DFT results

Na₂ThBr₄Cl₂ in P4₂/mnm by r2SCAN -> unit cell volume 589.5 Å³, number of atoms in the cell 18